DFT results

the LaPd5/Ge(001) metal-semiconductor junction was studied in r2SCAN with HSE06 band edges (remark: this method failed its lab check), where its electron barrier height equals 0.54 eV and its hole barrier height equals 0.11 eV.
Within HSE06, TmN (space group Fm-3m) (remark: 4f levels left out) is found to have a calculated lowest direct bandgap of 1.56 eV.
Within r2SCAN, AlRh9V2 (space group P4/mmm) is found to have an electric field gradient V_zz at V of 0.30 ×10²¹ V/m², a quadrupole asymmetry parameter for vanadium of 0.00, an absolute value of eQV_zz/h at the vanadium nucleus of 0.377 MHz, a highest V NQR frequency of 0.081 MHz, an electric field gradient V_zz at Al of 0.30 ×10²¹ V/m² and a quadrupole asymmetry parameter for aluminum of 0.00.
Within r2SCAN, CuPd6Mo (space group P4/mmm) is found to have a hyperbolic bandwidth of 0.00 eV and an absorptive part ε_2 of the interband dielectric function averaged from 800 to 2500 nm of 65.
PuNa2SbSe4 (space group P2/m) was studied in HSE06, where its calculated lowest direct bandgap equals 1.69 eV.
Within PBEsol+DMFT, Sc3CoRh2Pt6 (space group C2/m) (-1.2% biaxial strain in the (001) plane) is found to have a calculated energy band gap of 0.00 eV.
the Mo3Ga/InGaP2(001) metal-semiconductor junction was studied in r2SCAN with HSE06 band edges (remark: this method failed its lab check), where its electron barrier height equals 0.80 eV and its hole barrier height equals 0.93 eV.
Within Boltzmann equation in r2SCAN, GaZnSrSi5As2 (space group P3m1) is found to have a r2SCAN BTE coherent share of κ_lat at room temperature of 2.79 % and a mean relative phonon linewidth at room temperature (r2SCAN) of 1.2 %.
A molybdenum substitutional on silver in chalcopyrite InAgS2 was studied in the study of a defect (r2SCAN, along one configuration coordinate), where its defect emission linewidth (FWHM) at room temperature equals 0.33 eV and its defect electron-phonon coupling strength (Huang-Rhys S) equals 14.3.
CoSrSb2S5 (space group P21/c) was studied in r2SCAN, where its energy relative to competing phases equals 51 meV per atom.
NiBaTeO6 (space group P312) was studied in r2SCAN+U (remark: signs depend on the cell's orientation), where its e14 component of the piezoelectric stress tensor equals -0.14 C/m2 and its e22 component of the piezoelectric stress tensor equals -0.38 C/m2.
Within HSE06, C20H44N4NiO4P2S4 (space group P-1) is found to have a calculated energy band gap of 3.85 eV.